DFT results

Within r2SCAN, quartz (SiO₂) (space group #154) (at 4.5 GPa) is found to have an entropy at 298.15 K of 39.27 J/(mol K). In experiments on SiO2 (quartz, P3121) at ambient pressure, the standard entropy is 41.8 J/(mol K) (298 K, third-law calorimetry).

Within PBEsol+DMFT, Ag₅Pd (space group #65) is found to have a linear specific heat coefficient γ of 3.834 mJ/(mol K²).

Zn₆Cu₂Rh (space group #12) was studied in r2SCAN, where its E above hull equals 78 meV per atom, its cohesive energy per atom equals 2.61 eV per atom, its density of states at the Fermi level equals 0.26 per eV per atom, its bare Sommerfeld coefficient equals 5.49 mJ/(mol K²) and its D_calc equals 8.72 g/cm³.

Within r2SCAN, Al₂Ga₇Mg₂ (space group #2) is found to have an E above hull of 121 meV per atom, a cohesive energy per atom of 2.74 eV per atom, a density of states at the Fermi level of 0.35 per eV per atom, a bare Sommerfeld coefficient of 9.1 mJ/(mol K²) and a D_calc of 4.68 g/cm³.

Within r2SCAN, VLaOTe₂ (space group #12) is found to have an E above hull of 58 meV per atom, a cohesive energy per atom of 5.08 eV per atom, a density of states at the Fermi level of 0.38 per eV per atom, a bare Sommerfeld coefficient of 4.50 mJ/(mol K²), a D_calc of 6.64 g/cm³ and a SOC-corrected formation energy of -1.879 eV per atom.

Within r2SCAN+rVV10, C:H glass (86 at.% C and 14 at.% H, ρ = 2.292 g/cm³) (remark: a learned potential made the glass) is found to have a vibrational entropy at 300 K of 0.611 k_B per atom and a ZPVE of 186 meV per atom.

Within harmonic phonons in HSE06 (as a correction to r2SCAN's), Y8GeSi7O28 (space group Cm) is found to have a HSE06 ratio of the top to the bottom of the first phonon gap (1 if gapless) of 1.05, a HSE06 zero-point energy of 82.5 meV per atom, a S_vib (298 K, HSE06) of 744 J/(mol K) and an isochoric phonon heat capacity at 298 K (harmonic, HSE06 hybrid functional) of 757 J/(mol K).

Zn₃Cu₇Ni₂ (space group #139) was studied in r2SCAN, where its E above hull equals 33 meV per atom, its cohesive energy per atom equals 3.49 eV per atom, its density of states at the Fermi level equals 0.35 per eV per atom, its bare Sommerfeld coefficient equals 10.0 mJ/(mol K²) and its D_calc equals 9.00 g/cm³.

Within r2SCAN+rVV10, SiAsSe₃ (space group #148) is found to have a heat capacity at constant volume (50 K) of 46.0 J/(mol K), a heat capacity at constant volume (100 K) of 78.0 J/(mol K), a heat capacity at constant volume (200 K) of 104.5 J/(mol K), a heat capacity at constant volume (298 K) of 114.0 J/(mol K), a heat capacity at constant volume (600 K) of 122.0 J/(mol K) and a heat capacity at constant volume (1000 K) of 123.5 J/(mol K).

Rh₇Ta₃ (space group #12) was studied in r2SCAN, where its E above hull equals 19 meV per atom, its cohesive energy per atom equals 6.82 eV per atom, its density of states at the Fermi level equals 0.66 per eV per atom, its bare Sommerfeld coefficient equals 15.5 mJ/(mol K²), its D_calc equals 14.23 g/cm³ and its SOC-corrected formation energy equals -0.622 eV per atom.

Bi₂Sn₂Sr₅ (space group #64) was studied in r2SCAN+rVV10, where its E above hull equals 48 meV per atom, its cohesive energy per atom equals 3.35 eV per atom, its density of states at the Fermi level equals 0.18 per eV per atom, its bare Sommerfeld coefficient equals 3.69 mJ/(mol K²), its D_calc equals 5.47 g/cm³ and its SOC-corrected formation energy equals -0.937 eV per atom.

Within r2SCAN, Al₄Au₈Sr (space group #139) is found to have an E above hull of 26 meV per atom, a cohesive energy per atom of 3.81 eV per atom, a density of states at the Fermi level of 0.33 per eV per atom, a bare Sommerfeld coefficient of 10.3 mJ/(mol K²), a D_calc of 12.57 g/cm³ and a SOC-corrected formation energy of -0.473 eV per atom.

Al₈CoFeMn₂ (space group #139) was studied in PBEsol+DMFT, where its linear specific heat coefficient γ equals 71.54 mJ/(mol K²).

Within r2SCAN, VMnMg₂N₄ (space group #31) is found to have an E above hull of 93 meV per atom, a cohesive energy per atom of 4.75 eV per atom, a density of states at the Fermi level of 0.17 per eV per atom, a bare Sommerfeld coefficient of 3.20 mJ/(mol K²) and a D_calc of 3.72 g/cm³.

Within r2SCAN, TiNi14Sn (space group P4/mmm) is found to have an E above hull of 55 meV per atom, a cohesive energy per atom of 4.66 eV per atom, a density of states at the Fermi level of 1.12 per eV per atom, a bare Sommerfeld coefficient of 42.2 mJ/(mol K²), a D_calc of 9.09 g/cm³ and a SOC-corrected formation energy of -0.095 eV per atom.

Within r2SCAN, Cd2OSe (space group Pnma) is found to have an E above hull of 115 meV per atom, a cohesive energy per atom of 2.77 eV per atom, a density of states at the Fermi level of 0.006 per eV per atom, a bare Sommerfeld coefficient of 0.056 mJ/(mol K²) and a D_calc of 6.53 g/cm³.